Calculated properties

[LDA] monoclinic HfVTe₄ [P2/m, no. 10]: total magnetic moment = 1.28 μB/formula unit